First-principles data

According to r2SCAN with spin–orbit coupling, Ti₃VIn₂N₂ (P3m1) has an anisotropy constant K of 0.092 MJ/m³ and a magnetic anisotropy energy (MAE) of 0.065 meV per magnetic atom. According to DFT-r2SCAN, CsH₅P₂O₆ (C2/c) has a m*_DOS (electrons) of 1.9 m_e, a Nc at room temperature of 6.4e+19 per cm³, a gap to the next-higher conduction band of 0.29 eV, a hole effective mass of 8.0 m_e, a hole DOS effective mass of 9.4 m_e and a NV (300 K) of 7.3e+20 per cm³. At the DFT-r2SCAN level, Ca₂SeS (R3̄m) shows a fixed-lattice el-ph contribution to dE_g/dT at room temperature of -0.35 meV/K, a constant-volume zero-point band-gap renormalisation of -135 meV and an electron-phonon renormalization of the band gap at room temperature (fixed lattice) of -193 meV. At the DFT-r2SCAN level, La₂FeGa₁₀ (I4/mmm) shows a computed energy band gap of 0.00 eV.